Computed values

amorphous germanium-arsenic-selenium (14 at.% Ge, 41 at.% As and 45 at.% Se) by HSE06 (remark: a learned potential made the glass) → calculated gap without tail states 2.082 eV